{"compound": "Zr₂FeSi₃", "space_group": "P6₃/mmc", "method": "SevenNet-0 (machine-learned potential)", "unit cell volume (Z = 2) [Å³]": 175.4}
{"compound": "Li₂AlO₂F", "space_group": "P6₃/mmc", "method": "r2SCAN", "unit cell volume (Z = 2) [Å³]": 96.12, "volume per atom [Å³]": 8.010}
{"compound": "tellurium tetraiodide", "space_group": "I4₁/amd", "method": "HSE06", "remark": "it relaxed far from the starting structure", "unit cell volume [Å³]": 5014, "number of formula units Z": 16, "volume per atom [Å³]": 62.68}
{"compound": "Pr₂Cu₉Mn₃P₇", "space_group": "Pm", "method": "PBE", "unit cell volume [Å³]": 306.8, "number of atoms in the cell": 21}